When NiAgP (space group No. 216) is calculated with PBEsol, the unit cell volume is 175.3 Å³ and the number of formula units Z is 4.
When YPdCd4 (space group F-43m) is calculated with r2SCAN (remark: doubtful: two programs disagree under PBEsol), the unit cell volume is 508.1 Å³, the number of formula units Z is 4 and the volume per atom is 21.17 Å³.
We ran r2SCAN+U on Cu3Ti3O8 (space group C2/m) and found that its unit cell volume (Z = 2) is 444.4 Å³ and its volume per atom is 15.87 Å³.
When Ga2In5P7 (space group No. 119) is calculated with PET-OMAD-S (machine-learned potential), the unit cell volume (28 atoms) is 667.2 Å³.
When Mn6NbZr5 (space group No. 71) is calculated with r2SCAN, the unit cell volume is 444.2 Å³, the number of atoms in the cell is 24 and the volume per atom is 18.51 Å³.
We ran r2SCAN on Nb2CSi (space group No. 194) and found that its unit cell volume (8 atoms) is 111.3 Å³.
We ran PBEsol on Ca2RbKAs2 (space group No. 99) and found that its unit cell volume is 200.3 Å³ and its number of atoms in the cell is 6.
We ran r2SCAN on yttrium hexaboride (space group No. 221) and found that its unit cell volume (7 atoms) is 68.40 Å³.